Simulation summary

monoclinic lanthanum magnesium titanate (P2₁/c, #14), electrons as charge carriers | HSE06 with spin–orbit coupling | thermoelectric power at 300 K and a carrier density of 1e+18 cm⁻³ -640 uV/K | thermoelectric power at 300 K and a carrier density of 1e+19 cm⁻³ -443 uV/K | thermoelectric power at 300 K and a carrier density of 1e+20 cm⁻³ -258 uV/K | thermoelectric power at 300 K and a carrier density of 1e+21 cm⁻³ -138 uV/K
NdBO3 (P-1), at 600 K | DFT-r2SCAN | cubic anharmonic force as a percentage of the harmonic force at classical thermal displacements 19 | 100 × τ_4ph⁻¹/τ_total⁻¹ for heat-carrying modes 26 | percentage of κ_lat carried by phonon coherences 35
orthorhombic CsBaVS₄ (cesium barium vanadium sulfide) (Pnma, #62) | r2SCAN+rVV10 | square root of the per-axis mean-square displacement (MSD) of Cs at 0 K 0.050 Å | square root of the per-axis mean-square displacement (MSD) of Ba at 0 K 0.043 Å | square root of the per-axis mean-square displacement (MSD) of V at 0 K 0.045 Å | square root of the per-axis mean-square displacement (MSD) of S at 0 K 0.061 Å
tetragonal Sr₂Ni₄ZnSb₃ (strontium nickel zinc antimonide) (P4̄m2, #115) | DFT-r2SCAN | interband contribution to ε_2 at 0.5 eV 36 | interband contribution to ε_2 at 0.75 eV 27 | interband contribution to ε_2 at 1 eV 23 | interband contribution to ε_2 at 1.25 eV 18 | interband contribution to ε_2 at 1.5 eV 16 | interband contribution to ε_2 at 2 eV 12